Simulation summary

## CsV₂OS₂ [P4/mmm, No. 123]
r²SCAN results
fraction of daylight transmitted by a 10-nm-thick film: 67 %
hyperbolic window width: 0.42 eV
mean imaginary part of the interband dielectric function from 800 to 2500 nm: 0.01

## YZnTe₂ (yttrium zinc telluride) [Amm2, No. 38]
r²SCAN+rVV10 results
fraction of daylight transmitted by a 10-nm-thick film: 42 %
hyperbolic window width: 0.94 eV
mean imaginary part of the interband dielectric function from 800 to 2500 nm: 0.42

## La3Al2O7 [I4/mmm]
r²SCAN results
fraction of daylight transmitted by a 10-nm-thick film: 85 %
hyperbolic window width: 0.42 eV
mean imaginary part of the interband dielectric function from 800 to 2500 nm: 2.1

## ordered Zr₀.₂₅Ti₀.₇₅N [Cmmm, No. 65]
r²SCAN results
fraction of daylight transmitted by a 10-nm-thick film: 71 %
hyperbolic window width: 0.00 eV
mean imaginary part of the interband dielectric function from 800 to 2500 nm: 8.2